Calculated properties

LuCa$_{2}$SbO$_{6}$ [#148] / r2SCAN / conventional cell volume (hexagonal axes): 391.3 Å³ / number of atoms in the cell: 30 / volume per atom: 13.04 Å³
CaZn3Al [I4mm] / r2SCAN / cell volume V: 190.7 Å³ / number of atoms in the cell: 10
InAuS$_{2}$ [#166] / r²SCAN+rVV10 / unit cell volume (hexagonal axes, Z = 3): 280.9 Å³ / volume per atom: 23.41 Å³
Rh$_{2}$MgSr$_{3}$O$_{9}$ [#164] / r2SCAN / unit-cell volume: 182.0 Å³ / number of formula units Z: 1 / volume per atom: 12.13 Å³
CuZn2GaSe4 [I-4] / r2SCAN / cell volume V (16 atoms): 356.0 Å³
SiH$_{2}$Cl$_{2}$ [#36] / r²SCAN+D4 / unit cell volume: 445.6 Å³ / number of atoms in the cell: 20
AlB3As4 [R3m] / GFN1-xTB (tight binding) / volume of the conventional unit cell (hexagonal axes): 360.6 Å³ / number of formula units Z: 3
MgCd2HgO4 [R3m] / CHGNet 0.3.0 (machine-learned potential) / volume of the unit cell (hexagonal axes): 390.7 Å³ / number of atoms in the cell: 24
Pd$_{2}$BaSb$_{2}$ [#123] / r2SCAN / conventional cell volume: 129.5 Å³ / number of formula units Z: 1
Mn$_{4}$Sb$_{2}$Te [#119] / r²SCAN+rVV10 / unit cell volume: 375.5 Å³ / number of atoms in the cell: 14
BaRu2Sb2 [I4/mmm] / r2SCAN / cell volume V: 246.3 Å³ / number of formula units Z: 2
SnHfScN [#164] / r2SCAN / cell volume (8 atoms): 133.9 Å³
CrHg$_{2}$Cs$_{2}$Br$_{4}$ [#139] / r²SCAN+rVV10 / unit cell volume (18 atoms): 595.4 Å³
Cu$_{3}$RuMg$_{4}$ [#123] / BEEF-vdW / unit cell volume (8 atoms): 127.5 Å³ / volume per atom: 15.94 Å³
CdGe2I6 [C2/m] / SCAN+rVV10 / cell volume: 649.3 Å³ / number of formula units Z: 2
Pt$_{3}$Ca$_{4}$ [#166] / r2SCAN / unit cell volume (hexagonal axes, 21 atoms): 499.2 Å³
Ni$_{2}$Y$_{2}$O$_{7}$ [#227] / r2SCAN / cell volume V: 943.4 Å³ / number of atoms in the cell: 88
Al$_{8}$HfY$_{3}$ [#156] / r2SCAN / volume of the unit cell: 232.7 Å³ / number of formula units Z: 1 / volume per atom: 19.39 Å³
Ge2ScSb3Te4Se4 [Cm] / PBEsol / unit cell volume: 782.3 Å³ / number of formula units Z: 2
Zn$_{3}$HgSe$_{2}$Te$_{2}$ [#8] / HSE06 / cell volume: 441.1 Å³ / number of formula units Z: 2 / volume per atom: 27.57 Å³
rock-salt LiCl / LAK / volume of the unit cell (8 atoms): 133.1 Å³ / volume per atom: 16.64 Å³
Ag$_{2}$Ge [#2] / HSE06 / conventional cell volume: 107.1 Å³ / number of atoms in the cell: 6
Sn$_{4}$S$_{2}$SeTe [#99] / LAK / volume of the conventional unit cell: 246.9 Å³ / number of formula units Z: 1
NdThP3Se [P21/m] / PBEsol / volume of the conventional unit cell (24 atoms): 532.1 Å³
AgNaF2 [R-3m] / PBE+D3 / volume of the conventional unit cell (hexagonal axes): 168.9 Å³ / number of formula units Z: 3
Sn$_{2}$HfS$_{4}$Se$_{2}$ [#8] / LDA / conventional cell volume: 409.9 Å³ / number of formula units Z: 2 / volume per atom: 22.77 Å³
Ru$_{2}$LaSb$_{2}$ [#139] / MACE-MPA-0 (machine-learned potential) / volume of the conventional unit cell: 218.9 Å³ / number of atoms in the cell: 10
BeNa$_{2}$Cl$_{4}$ [#62] / r²SCAN0 / unit cell volume (28 atoms): 647.9 Å³
ZrCdF$_{6}$ [#225] / HSE06 / cell volume (Z = 4): 609.9 Å³
SnPbTe$_{2}$ [#123] / PBE / volume of the conventional unit cell (Z = 1): 135.9 Å³ / volume per atom: 33.98 Å³
Hf4InGeN2 [P-6m2] / PET-OMat-S (machine-learned potential) / unit cell volume: 129.4 Å³ / number of atoms in the cell: 8 / volume per atom: 16.17 Å³
SiGe [Pnma] / CHGNet 0.3.0 (machine-learned potential) / volume of the unit cell: 176.5 Å³ / number of atoms in the cell: 8